First-principles data

Crystal; Space group; Functional; Result
Au4CoGa; No. 65; HSE12; unit cell volume (12 atoms) 196.6 Å³
FeSb2O4; P42/mbc; vdW-DF3-opt2; "unit cell volume (28 atoms) 425.3 Å³; volume per atom 15.19 Å³"
CdHg2S3; Cmc21; DFT (LDA); unit cell volume (Z = 4) 590.4 Å³
Ba2B3S6Br; No. 167; DFT-HSE06; unit cell volume (hexagonal axes, 144 atoms) 4154 Å³